Simulation summary

PBEsol run on BaCo3Cu2 (P6/mmm) finished: volume of the conventional unit cell (Z = 1) = 89.88 Å³
PBEsol run on SnPbS4 (I-4) finished: volume of the conventional unit cell = 328.3 Å³, number of atoms in the cell = 12
r2SCAN run on YNbRu4Sn2 (P4/mmm) finished: volume of the conventional unit cell (8 atoms) = 134.5 Å³
vdW-DF3-opt2 run on BaAs4O6Te (P6/mmm) finished: volume of the conventional unit cell = 203.8 Å³, number of formula units Z = 1, volume per atom = 16.98 Å³
r2SCAN run on YRh2GaGe (P4/nmm) finished: volume of the conventional unit cell (10 atoms) = 175.2 Å³
LDA run on AgLi (R-3m) finished: volume of the conventional unit cell (hexagonal axes) = 84.96 Å³, number of formula units Z = 3, volume per atom = 14.16 Å³
r2SCAN run on AlTa4Se8 (F-43m) finished: volume of the conventional unit cell (52 atoms) = 1137 Å³, volume per atom = 21.86 Å³
PET-MAD-S 1.6 (machine-learned potential) run on VSi (P213) finished: volume of the conventional unit cell (8 atoms) = 103.7 Å³
PBEsol run on NiPt2Pd3Si3 (Amm2) finished: volume of the conventional unit cell (18 atoms) = 243.8 Å³
r2SCAN run on Sc6Ni5 (Immm) finished: volume of the conventional unit cell = 368.3 Å³, number of atoms in the cell = 22
r2SCAN run on SrV6O11 (P63/mmc) finished: volume of the conventional unit cell (Z = 2) = 378.4 Å³
LDA run on Al2NP (P-6m2) finished: volume of the conventional unit cell = 63.38 Å³, number of atoms in the cell = 4, volume per atom = 15.85 Å³
r2SCAN run on Eu3WO6Cl3 (P63/m) finished: volume of the conventional unit cell (26 atoms) = 388.2 Å³
PBEsol run on CrNi2Ag (P4/mmm) finished: volume of the conventional unit cell (Z = 1) = 48.36 Å³
PBEsol run on MgCu2Zn3Si2 (P3m1) finished: volume of the conventional unit cell = 119.1 Å³, number of formula units Z = 1, volume per atom = 14.89 Å³
LDA run on PbSi5C6 (Cm) finished: volume of the conventional unit cell = 265.1 Å³, number of formula units Z = 2
PBEsol run on CdZn9 (Amm2) finished: volume of the conventional unit cell = 295.1 Å³, number of atoms in the cell = 20
PBEsol run on La4Ag3Li (Pmm2) (remark: doubtful: it relaxed to a cell whose proportions differ from the given one's by over 8%) finished: volume of the conventional unit cell (8 atoms) = 216.5 Å³
EAM (force field) run on fct iron platinum finished: volume of the conventional unit cell (2 atoms) = 25.69 Å³, volume per atom = 12.84 Å³
PBEsol run on CuAl5 (P-3m1) finished: volume of the conventional unit cell (Z = 1) = 91.25 Å³
WC run on NbPt2 (Immm) finished: volume of the conventional unit cell = 94.04 Å³, number of atoms in the cell = 6
r2SCAN run on YTa3N6 (P21/m) finished: volume of the conventional unit cell = 221.2 Å³, number of atoms in the cell = 20
PBEsol run on Hg4Te3Se (P-43m) finished: volume of the conventional unit cell = 264.4 Å³, number of atoms in the cell = 8
PET-OMat-S (machine-learned potential) run on LuPdSn2 (P4/nmm) finished: volume of the conventional unit cell (8 atoms) = 180.6 Å³
r2SCAN run on Y5Si2Sb2 (Cmce) finished: volume of the conventional unit cell (36 atoms) = 940.3 Å³
PET-OMAD-S (machine-learned potential) run on MgZn3Si4N8 (P1) finished: volume of the conventional unit cell = 165.9 Å³, number of formula units Z = 1, volume per atom = 10.37 Å³
r2SCAN run on Sc2HfNi (Cmcm) finished: volume of the conventional unit cell (16 atoms) = 319.7 Å³
r2SCAN+rVV10 run on PrTeI (Pmmn) finished: volume of the conventional unit cell = 229.1 Å³, number of atoms in the cell = 6
optB86b-vdW run on β-tin(II) selenide finished: volume of the conventional unit cell (8 atoms) = 212.5 Å³
r2SCAN run on LaPaO4 (I41/amd) finished: volume of the conventional unit cell (24 atoms) = 336.7 Å³
r2SCAN run on Li4Al4Si4H (R3m) finished: volume of the conventional unit cell (hexagonal axes) = 627.5 Å³, number of formula units Z = 3
HSE06+D3(BJ) run on CAl4Br6O (R3m) finished: volume of the conventional unit cell (hexagonal axes, Z = 3) = 1024 Å³, volume per atom = 28.45 Å³